InB3N4 (space group Imm2, No. 44) | rev-vdW-DF2 | cell volume V 181.9 Å³ | number of formula units Z 2
ordered ZrAl0.5In0.5 (space group Pmmm, No. 47) | DFT (PBEsol) | cell volume V (4 atoms) 80.19 Å³